Calculated properties

crystal & theory & remark & ΔVt [V] & thickness increase [Å] & E$_{form}$ per cation w.r.t. crystalline oxide [eV] \\
\hline
a-SiO$_2$/largely crystalline HfO$_2$ with a mixed LuO_x–GeO_x layer (75% Lu, 25% Ge) & r2SCAN & a learned potential made the glass & -0.256 & 2.485 & 0.191 \\